{"formula": "Rb2O2H2SeCl4", "sg": "No. 36", "xc": "r2SCAN", "max. EO coefficient r_ij [pm/V]": 5.42, "largest EO figure of merit n³r [pm/V]": 26.1, "max. EO figure of merit n³r/ε_r (ε_r parallel to the field) [pm/V]": 2.11}